Calculations on Ta4N5 (space group I4/m) with PBEsol, harmonic, at constant volume yield a harmonic Cv(298 K) from PBEsol of 165.6 J/(mol K).
With r2SCAN, we obtain for AuMg2Ac (space group Cmcm) a hull distance of 0.0 meV/atom, an atomization energy per atom of 3.13 eV atom⁻¹, an electronic DOS g(EF) of 0.60 per eV per atom, a band value of the electronic specific heat coefficient of 5.64 mJ/(mol K²), a mass per unit volume of 7.46 g/cm³ and a formation energy per atom including spin-orbit coupling of -0.553 eV atom⁻¹.
Calculations on Ag2CdGeS4 (space group I-42m) with r2SCAN yield a vib. entropy (50 K) of 60.0 J/(mol K), a vib. entropy (100 K) of 125.6 J/(mol K), a vib. entropy (200 K) of 226.4 J/(mol K), a vib. entropy (298 K) of 296.8 J/(mol K), a vib. entropy (600 K) of 430.4 J/(mol K) and a vib. entropy (1000 K) of 530.4 J/(mol K).
Calculations on TeO3 (space group R-3c) (at 6 GPa) with r2SCAN yield a standard entropy at 298.15 K of 58.20 J/(mol K). When TeO3 (R-3c) at ambient pressure is measured, the standard entropy is 63.48 J/(mol K) (298 K).
With r2SCAN, we obtain for BiAlAu6Ba2 (space group R-3m) a hull distance of 71 meV/atom, an atomization energy per atom of 3.65 eV atom⁻¹, an electronic DOS g(EF) of 0.34 per eV per atom, a band value of the electronic specific heat coefficient of 8.0 mJ/(mol K²), a mass per unit volume of 10.87 g/cm³ and a formation energy per atom including spin-orbit coupling of -0.587 eV atom⁻¹.
Calculations on Ta3WRu2 (space group P4/mmm) with r2SCAN yield a hull distance of 27 meV/atom, an atomization energy per atom of 7.74 eV atom⁻¹, an electronic DOS g(EF) of 0.54 per eV per atom, a band value of the electronic specific heat coefficient of 7.68 mJ/(mol K²), a mass per unit volume of 15.96 g/cm³ and a formation energy per atom including spin-orbit coupling of -0.340 eV atom⁻¹.
Calculations on B27 TiSi ((001) biaxial strain, ε = +1%) with PBEsol+DMFT yield a Sommerfeld coefficient γ of 1.274 mJ/(mol K²).
With r2SCAN, we obtain for Sn2Pd3La2 (space group C2/m) a hull distance of 83 meV/atom, an atomization energy per atom of 4.67 eV atom⁻¹, an electronic DOS g(EF) of 0.39 per eV per atom, a band value of the electronic specific heat coefficient of 6.44 mJ/(mol K²), a mass per unit volume of 8.54 g/cm³ and a formation energy per atom including spin-orbit coupling of -0.851 eV atom⁻¹.
With r2SCAN, we obtain for InBa2Ge2 (space group P4/mbm) a hull distance of 125 meV/atom, an atomization energy per atom of 3.40 eV atom⁻¹, an electronic DOS g(EF) of 0.55 per eV per atom, a band value of the electronic specific heat coefficient of 6.50 mJ/(mol K²) and a mass per unit volume of 5.73 g/cm³.
With PBEsol+DMFT, we obtain for SrIrNiSb2 (space group P4/nmm) a Sommerfeld coefficient γ of 7.250 mJ/(mol K²).
Calculations on Mg6Se5S (space group C2/m) with r2SCAN+rVV10, harmonic, at constant volume yield a harmonic heat capacity at 298 K by r2SCAN of 280 J/(mol K).
With r2SCAN, we obtain for In3Pd (space group Pnma) a hull distance of 47 meV/atom, an atomization energy per atom of 3.16 eV atom⁻¹, an electronic DOS g(EF) of 0.30 per eV per atom, a band value of the electronic specific heat coefficient of 2.88 mJ/(mol K²) and a mass per unit volume of 8.67 g/cm³.